| formula | symmetry | theory | result |
|---|---|---|---|
| trigonal Al$_{3}$Nb$_{2}$Pt | P3m1, #156 | BLYP | unit cell volume (6 atoms) 104.7 Å³ |
| CuTaO3 | C2/m | r²SCAN | unit cell volume (40 atoms) 549.6 Å³ |
| monoclinic Hg$_{3}$Se$_{4}$Tl$_{2}$ | C2/c, #15 | r2SCAN0 | unit cell volume (Z = 4) 1058 Å³; volume per atom 29.38 Å³ |
| hexagonal CNbRuZr | P$\bar{6}$m2, #187 | MACE-MPA-0 (machine-learned potential) | unit cell volume (8 atoms) 118.8 Å³ |
| rhombohedral Co$_{3}$Cu$_{5}$ | R$\bar{3}$m, #166 | r²SCAN | unit cell volume (hexagonal axes, 24 atoms) 270.6 Å³; volume per atom 11.28 Å³ |
| hexagonal Al$_{4}$NbZr | P6/mmm, #191 | SevenNet-0 (machine-learned potential) | unit cell volume 104.4 Å³; number of atoms in the cell 6; volume per atom 17.40 Å³ |
| orthorhombic CrInS$_{3}$Zr | Cmcm, #63 | r²SCAN | unit cell volume 506.6 Å³; number of formula units Z 4; volume per atom 21.11 Å³ |
| Au3ZnSn3 | R-3 | PET-OMAD-S (machine-learned potential) | unit cell volume (hexagonal axes) 928.5 Å³; number of formula units Z 6 |